Computed values

[HSE06+D3] SrPbI2F2 [P4/nmm]: unit cell volume (Z = 2) = 302.8 Å³, volume per atom = 25.23 Å³
[r2SCAN+rVV10] SmBiTe3 (samarium bismuth telluride) [R3m]: volume of the conventional unit cell (hexagonal axes) = 529.2 Å³, number of atoms in the cell = 15
[DFT-PBEsol] yttrium oxide (Y2O3) [Pbcn]: cell volume V (20 atoms) = 276.7 Å³, volume per atom = 13.83 Å³
[DFT (LDA)] Ag5NiSn2 intermetallic [Pmm2]: conventional cell volume (8 atoms) = 132.8 Å³
[DFT-PBE] Ti8Co7Al15 intermetallic [Imm2]: cell volume = 844.2 Å³, number of formula units Z = 2
[PET-OMat-S (machine-learned potential)] MnRh6Cd3In2 intermetallic [Cmmm]: unit cell volume (24 atoms) = 393.3 Å³
[DFT (LDA)] Ag2CuTaTe4 (silver copper tantalum telluride) [P-42m]: cell volume (Z = 1) = 220.7 Å³, volume per atom = 27.59 Å³
[DFT-PBEsol] Mg2CuGaSe4 [I-42m]: unit cell volume = 380.2 Å³, number of formula units Z = 2, volume per atom = 23.76 Å³
[DFT (r2SCAN)] AgScTe2 [I-42d]: volume of the unit cell (Z = 4) = 544.8 Å³
[hybrid DFT (HSE06)] Ni3Au3Ag2 [Fmm2] (remark: doubtful: the cell isn't fully relaxed): volume of the unit cell = 504.5 Å³, number of atoms in the cell = 32
[DFT (r2SCAN)] Ba2Ca2ZnCu intermetallic [Amm2]: volume of the unit cell = 454.5 Å³, number of formula units Z = 2
[hybrid DFT (HSE06)] BaSr3O3 [R3m]: unit cell volume (hexagonal axes) = 581.6 Å³, number of formula units Z = 3